First-principles data

Within r2SCAN+rVV10 with HSE06 band edges, a film of LaLuO3(100) on cubic La2O3(110) is found to have a valence offset (film less substrate) of -0.501 eV and a conduction offset (film less substrate) of 1.14 eV.

SnVS3Se (Pm) (in the unit cell of TaSnS3Se) was studied in PBEsol+DMFT, where its largest lasting moment of a d shell in the paramagnet equals 0.871 μB, its largest instantaneous moment of a d shell equals 1.924 μB and its mass enhancement of the quasiparticles equals 1.761.

Eu3Sc2O7 (Cmc21) was studied in r2SCAN, where its electrons per atom (filled shells, Eu 5d) equals 1.1, its band centre from the Fermi level (filled shells, Eu 5d) equals -3.74 eV, its electrons per atom (filled shells, Eu 4f) equals 6.4, its band centre from the Fermi level (filled shells, Eu 4f) equals -0.93 eV, its electrons per atom (filled shells, Sc 3d) equals 1.2 and its band centre from the Fermi level (filled shells, Sc 3d) equals -3.88 eV.

hexagonal MoTe2 was studied in r2SCAN + SOC (remark: The undoped crystal's own electrons and holes change the coefficient by 10 μV/K or more up to 10¹⁹ per cm³ at 900 K, and the second set's often at heavier doping and lower temperature too. Those values, of which some even have their sign reversed, hang on the gap, and on giving electrons and holes the same relaxation time. r2SCAN usually makes a gap too narrow. HSE06 gives these bands a gap of 1.15 eV), where its undoped Seebeck coefficient (a, 600 K) equals -203 μV/K, its undoped Seebeck coefficient (a, 900 K) equals -110 μV/K, its undoped Seebeck coefficient (c, 600 K) equals -551 μV/K and its undoped Seebeck coefficient (c, 900 K) equals -432 μV/K.

CuPbCs2F6 (I4/mmm) was studied in r2SCAN+U, where its sizes of spin moments (with spin-orbit coupling, Cu) equals 0.79 μB.

Within r2SCAN, Ta4ZnGa (P4/mcc) is found to have an interband ε2 (3 eV) of 18 and an interband ε2 (5 eV) of 10.

Within BEEF-vdW, Sc3AsSeS (Imm2) is found to have a volume of 19.9 Å³/atom.

Within r2SCAN, FePaSi2 (Pnma) is found to have a mean Bader basin volume (Pa) of 19.9 Å³, a mean Bader basin volume (Fe) of 12.7 Å³ and a mean Bader basin volume (Si) of 15.8 Å³.

Within r2SCAN+U, FeOF (Pmn21) is found to have an elastic constant (C11) of 303 GPa, an elastic constant (C12) of 116 GPa, an elastic constant (C13) of 125 GPa, an elastic constant (C22) of 181 GPa, an elastic constant (C23) of 125 GPa and an elastic constant (C33) of 190 GPa.

GaAu2MgCa (I-4m2) was studied in PBEsol+D3, where its density of states within about 0.2 eV of the Fermi level equals 0.468 states/eV per atom.

Within r2SCAN, Zn2PtRh (Fm-3m) is found to have a formation energy of -0.58 eV/atom.

Within r2SCAN+rVV10, amorphous S0.67Sb0.33 (remark: a learned potential made the glass) is found to have a static dielectric constant of 24.3.

The (B_{Si}–N_{O}) defect complex in sinoite (Si2N2O) was studied in PBE0, where its transition level above valence band (+2/+1) equals 0.81 eV, its transition level above valence band (+1/0) equals 1.27 eV, its transition level above valence band (0/-1) equals 2.24 eV and its transition level above valence band (-1/-2) equals 4.13 eV.

Within r2SCAN+rVV10, Pd2TaSe3 (P21/m) is found to have a mean interband ε2 from 800 to 2500 nm of 12.

Within HSE06, TlCs4SbCl12 (I41/amd) is found to have a calculated band gap of 1.93 eV.

Within r2SCAN+rVV10, ZrLa2Se5 (Pnma) (at 600 kelvin) is found to have a lattice thermal conductivity (a) of 0.70 W/(m K), a lattice thermal conductivity (b) of 1.1 W/(m K) and a lattice thermal conductivity (c) of 0.98 W/(m K).

orthorhombic TiGd2O5 was studied in r2SCAN, where its volume equals 13.9 Å³/atom.

V3B4 (Immm) was studied in r2SCAN, where its interband ε2 (0.5 eV) equals 38, its interband ε2 (0.75 eV) equals 29, its interband ε2 (1 eV) equals 33, its interband ε2 (1.25 eV) equals 27, its interband ε2 (1.5 eV) equals 24 and its interband ε2 (2 eV) equals 24.

AgSr2 (Pnnm) (pressurized to 1 GPa) was studied in r2SCAN, where its lowest optical phonon at the zone centre (negative if imaginary) equals 39.58 cm⁻¹.

Within SevenNet-0 (machine-learned potential), Mg6TiO8 (Fm-3m) (+1.5% uniaxial strain along [001], other dimensions held) is found to have an energy relative to the unstrained cell of 1.398 meV/atom and a uniaxial stress, positive in tension of 2.806 GPa.

Within PET-OMat-S (machine-learned potential), Y4CaSe7 (Cm) is found to have a formation energy of -1.89 eV/atom.

Be2Pb4S3Se3 (C2/m) was studied in WC, where its hole mass (harmonic mean over directions) equals 0.375 m_e.

rock salt SrSe(2 1 0) surface (Fm-3m) (outermost layer half a plane of SrSe, subsurface SrSe, from the bulk band edges) was studied in HSE06, where its surface ionization energy equals 5.11 eV.

Li_{i} in beta-Mg2P2O7 (in the growth environment that most promotes this defect) was studied in r2SCAN with HSE06 band edges (remark: further charges may be stable), where its formation energy with Fermi level in mid gap equals 1.62 eV.